| Crystal | Symmetry | System | Functional | Result |
|---|---|---|---|---|
| trirutile cobalt antimonate | - | - | r2SCAN+U and HSE06 | static k value 10 |
| Mg₃₀AlVO₃₂ | P4/mmm, #123 | - | r2SCAN+U | E_hull 54 meV per atom; density ρ 3.66 g/cm³ |
| Cd₆S₂Se₃Te | Cm, #8 | biaxial ε_∥ = -1.6%, (001) plane | GW (G0W0@r2SCAN) | computed smallest direct gap 1.264 eV |
| RbTaTe₃ | P6₃/mmc, #194 | - | r2SCAN+rVV10 | hyperbolic bandwidth 0.00 eV; mean imaginary dielectric constant ε₂ due to interband transitions at wavelengths of 800 to 2500 nm 14 |
| C₁₂H₁₈Cl₃NO₂Si₂Ti | P1̄, #2 | - | r2SCAN+rVV10 | average volume of chlorine atoms by Bader partitioning 33.5 Å³ |
| Y₄SbTe₃ | Cmmm, #65 | - | r2SCAN+rVV10 | electric field gradient V_zz at Sb -0.97 ×10²¹ V/m²; antimony electric field gradient (EFG) asymmetry parameter 0.25; Sb quadrupolar coupling constant C_Q (absolute value) 12.7 MHz; highest pure quadrupole resonance frequency of antimony 3.77 MHz |
| Sr₄MnPdO₈ | Cmmm, #65 | - | r2SCAN+U | volume 13 A^3/atom |
| Mg4SiGeSe8 | F-43m | - | WC | computed band gap 0.0 eV |
| ZnGaAl₃ | P2₁/m, #11 | - | r²SCAN | unscreened plasma energy of the conduction electrons 9.82 eV; minimum principal-axis bare plasma energy ħω_p,min 8.65 eV; lowest plasmon energy 14.68 eV; Q_LSP (−ε′/ε″) at 633 nm 3.1; solar-weighted absorptance of an optically thick sample 8 %; T_lum (film thickness 10 nm) 10 % |
| Ag₄Bi₂O₅ | Pnna, #52 | - | HSE06 | computed band gap 2.8 eV |
| BaBPO5 | P3121 | at 600 K | r²SCAN | 3rd-order/2nd-order force ratio in percent for thermal displacements with classical statistics 18; four-phonon scattering as a percentage of all scattering of heat-carrying phonons 24; coherence contribution to lattice thermal conductivity in percent 36 |
| gallium phosphite | P6₃/m, #176 | - | r²SCAN | clamped-ion dielectric permittivity ε(∞) 2.66; ε_ion 3.30; index of refraction 1.63; Δn 0.026; below-gap reflectance 0.058; high-frequency polarizability α_∞ 16.9 Å³ per formula unit |